Calculated properties

| crystal | space group | theory | cell volume V (Z = 4) [Å³] |
|---|---|---|---|
| Ba4Ti3O10 | #64 | PBEsol | 929.9 |